Calculated properties

- Tl3TbBi2Se6 [C2/m]: r2SCAN+rVV10 distance to the next valence band 0.76 eV